First-principles data

1. ScHfZr2 (P4/mmm): HSE06 θ_D from the mean sound velocity 273.6 K
2. tetragonal Al2SrSe4 (P4/nbm, no. 125): r²SCAN θ_D from the mean sound velocity 253.3 K
3. HfPdSi (P-6m2): PBEsol θ_D from the mean sound velocity 363.3 K
4. tetragonal TiCu2Ag2Te4 (I-42m, no. 121): PBEsol θ_D from the mean sound velocity 200.7 K
5. tetragonal GaAlPd2 (P4/mmm, no. 123): HSE06 θ_D from the mean sound velocity 311.8 K
6. orthorhombic Nb2Ti2CN3 (Imm2, no. 44): PBEsol θ_D from the mean sound velocity 801.5 K
7. tetragonal ZnLiCsTe2 (I-4m2, no. 119): PBEsol θ_D from the mean sound velocity 180.2 K
8. cubic CrBa2SbO6 (Fm-3m, no. 225): PBEsol θ_D from the mean sound velocity 541.8 K
9. Mg6LaTi (P4/mmm): PBEsol (remark: not the ground state) θ_D from the mean sound velocity 356.2 K
10. rhombohedral TiHfC (R3m, no. 160), 1 + 1 superlattice: PET-OMAD-S (machine-learned potential) θ_D from the mean sound velocity 370.8 K
11. orthorhombic ZnCoZr (Cmcm, no. 63): PBEsol θ_D from the mean sound velocity 397.4 K
12. tetragonal RhRu3Mo2Si2 (I4mm, no. 107): PET-OMat-S (machine-learned potential) θ_D from the mean sound velocity 502.9 K